When NiPd5In2 (I4mm) is calculated with r²SCAN, the bulk modulus is 160 GPa.

We ran r²SCAN on Ge1 La2 (No. 62) and found that its resistivity times mean free path along worst axis is 77.4 ×10⁻¹⁶ Ω m² and its spin polarisation of current is 26 %.

We ran r²SCAN on As1 K1 Li2 O4 (No. 121) and found that its mean electron mass is 0.55 m_e.

We ran r2SCAN+rVV10 on Bi1 Ca3 P1 (No. 62) and found that its energy above hull is 0.0 meV/atom, its cohesive energy is 3.77 eV/atom, its density is 3.86 g/cm³ and its formation energy with spin-orbit coupling is -1.211 eV/atom.

When Al1 Co7 (No. 225) (+1.5% uniaxial strain along [001], other dimensions held) is calculated with PBEsol, the net moment is 1.22 μB/atom.

We ran r2SCAN+D4 on As1 P1 (No. 156) and found that its energy of formation is 0.06 eV/atom.

We ran r2SCAN+rVV10 on Ca1 La1 Sb1 Te1 (No. 160) and found that its field gradient Vzz (Te) is -2.43 ×10²¹ V/m² and its field gradient's asymmetry (Te) is 0.00.

When Ca1 Mg6 Zr1 (No. 187) is calculated with r²SCAN, the field gradient Vzz (Ca) is 0.32 ×10²¹ V/m², the field gradient's asymmetry (Ca) is 0.00, the quadrupole coupling size (Ca) is 0.313 MHz, the highest NQR line (Ca) is 0.067 MHz, the field gradient Vzz (Zr) is 6.12 ×10²¹ V/m² and the field gradient's asymmetry (Zr) is 0.00.

When La1 Ni4 Zn2 (No. 139) is calculated with r²SCAN, the density of states within about 0.2 eV of the Fermi level is 0.679 states/eV per atom.

We ran r²SCAN on PuOs4P12 (Im-3) and found that its states at the Fermi level is 0.15 per eV per atom.

When Ba2 Ca1 O14 Si4 V2 (No. 1) is calculated with r2SCAN+U, the effective density of valence states at 300 K is 1.5e+21 per cm³, the distance to the next valence band of its spin is 0.32 eV and the distance to the valence top of the other spin is 0.00 eV.

When Ca2MnTaO6 (P-1) is calculated with r2SCAN+U, the log moment slope with log volume is 0.24 and the hydrostatic bulk modulus is 162 GPa.

When p-type transport in Ag2 Ge1 S3 Se1 Sr1 (No. 1) is calculated with r2SCAN + SOC (remark: The undoped crystal's own electrons and holes change the coefficient by 10 μV/K or more up to 10¹⁸ per cm³ at 900 K, and the second set's often at heavier doping and lower temperature too. Those values hang on the gap, and on giving electrons and holes the same relaxation time. r2SCAN usually makes a gap too narrow. HSE06 gives these bands a gap of 1.25 eV), the highest power factor over relaxation time (300 K) is 3.0 ×10¹⁰ W/(m K² s), the highest power factor over relaxation time (600 K) is 8.2 ×10¹⁰ W/(m K² s) and the highest power factor over relaxation time (900 K) is 15 ×10¹⁰ W/(m K² s).

We ran r²SCAN on interstitial gold (Auᵢ) diffusion in zircon-type HfSiO₄ (q=+1) (remark: this method missed its lab check) and found that its migration barrier (along [0 0 1]) is 0.19 eV.

When Sc7BBr12 (R-3) is calculated with r2SCAN+rVV10, the nearest neighbours (Sc–B) is 2.34 Å and the nearest neighbours (Sc–Br) is 2.69 Å.

We ran r²SCAN on NaCuSi6As6 (P2/m) and found that its bulk modulus is 32 GPa.